Task: estimate the DFT (r2SCAN) result for tetragonal ordered CaIn0.8Ga0.2 in P4/mmm.
Answer: formation energy -0.56 eV/atom

Task: estimate the DFT (r2SCAN) result for the cubic Bi3Ni3O11 (110) surface in Pn-3.
Answer: surface energy 1.07 J/m2